Calculated properties

Calculations on Ba2H2O2ClBr in P3m1, trigonal with SCAN0 yield a cell volume of 180.3 Å³, a number of atoms in the cell of 8 and a volume per atom of 22.53 Å³.